Computed values

crystal, symmetry, system, functional, distance from iron to the furthest atom in its first coordination sphere [Å], strain along the (001) plane normal [%]
orthorhombic Pd2Fe5Mn, "Pmmm, orthorhombic", (001) plane strained biaxially by +1%, r²SCAN, 3.180, -1.438